r2SCAN run on Th2ScB6C3 in P6/mmm finished: perceptual lightness L* = 70, CIELAB red-green coordinate a* = -2, CIELAB b* = 6, chroma (C*_ab) = 6